First-principles data

[r2SCAN] CsTc(SO4)2 in P-3: distance between the nearest sulfur and oxygen atoms = 1.45 angstrom, distance between the nearest technetium and oxygen atoms = 2.07 angstrom, distance between the nearest cesium and oxygen atoms = 3.10 angstrom
[r2SCAN] LaAgSn in P-6m2: distance between the nearest silver and tin atoms = 2.78 angstrom, distance between the nearest lanthanum and silver atoms = 3.43 angstrom
[r2SCAN] CsSrRhO3 in C2/m: distance between the nearest rhodium and oxygen atoms = 1.91 angstrom, distance between the nearest strontium and oxygen atoms = 2.55 angstrom, distance between the nearest cesium and oxygen atoms = 2.95 angstrom
[r2SCAN] CuAsO3 in R-3: distance between the nearest arsenic and oxygen atoms = 1.86 angstrom, distance between the nearest copper and oxygen atoms = 2.01 angstrom
[r2SCAN+rVV10] La6OsPt2Cl3 in C2/m: distance between the nearest lanthanum and osmium atoms = 2.81 angstrom, distance between the nearest lanthanum and platinum atoms = 2.92 angstrom, distance between the nearest lanthanum and chlorine atoms = 3.19 angstrom
[r2SCAN+rVV10] MgCd2MnTe4 in Pmm2: distance between the nearest manganese and tellurium atoms = 2.72 angstrom, distance between the nearest magnesium and tellurium atoms = 2.78 angstrom, distance between the nearest cadmium and tellurium atoms = 2.82 angstrom
[r2SCAN] PbCePuO2 in I4mm: distance between the nearest cerium and oxygen atoms = 2.31 angstrom, distance between the nearest plutonium and oxygen atoms = 2.32 angstrom, distance between the nearest lead and plutonium atoms = 3.54 angstrom
[r2SCAN+U] BaPuCl6 in R-3: distance between the nearest plutonium and chlorine atoms = 2.61 angstrom, distance between the nearest barium and chlorine atoms = 3.10 angstrom
[r2SCAN] KCd2IO6 in R3: distance between the nearest iodine and oxygen atoms = 1.89 angstrom, distance between the nearest cadmium and oxygen atoms = 2.19 angstrom, distance between the nearest potassium and oxygen atoms = 2.50 angstrom
[r2SCAN] NbFe4Pt5 in P4/mmm: distance between the nearest iron and platinum atoms = 2.68 angstrom, minimum Nb–Nb interatomic distance = 2.76 angstrom
[r2SCAN+rVV10] FrAlPo2 in C2/c: distance between the nearest aluminum and polonium atoms = 2.73 angstrom, distance between the nearest francium and polonium atoms = 4.06 angstrom
[r2SCAN] Mg2PaPuO8 in Cmmm: distance between the nearest plutonium and oxygen atoms = 1.89 angstrom, distance between the nearest protactinium and oxygen atoms = 2.02 angstrom, distance between the nearest magnesium and oxygen atoms = 2.03 angstrom